First-principles data

PBEsol with spin–orbit coupling gives Sc2Ga2Te (#166) a high-energy cut-off of the phonon spectrum of 34 meV.

PBEsol with spin–orbit coupling predicts that CoSbTe (Pmn21) has a high-energy cut-off of the phonon spectrum of 33 meV.

DFT (r2SCAN) gives Ca2NiSi3 (#69) a high-energy cut-off of the phonon spectrum of 53 meV.

DFT (r2SCAN) gives NbVP (#62) a high-energy cut-off of the phonon spectrum of 56 meV.

DFT (r2SCAN) gives Y4PdGa12 (#229) a high-energy cut-off of the phonon spectrum of 27 meV.

PBEsol with spin–orbit coupling predicts that Ta8W (#139) has a high-energy cut-off of the phonon spectrum of 22 meV.

DFT (r2SCAN) gives LaNi2Al3 (#63) a high-energy cut-off of the phonon spectrum of 52 meV.

PBEsol with spin–orbit coupling predicts that Mg2PtAg (#225) has a high-energy cut-off of the phonon spectrum of 37 meV.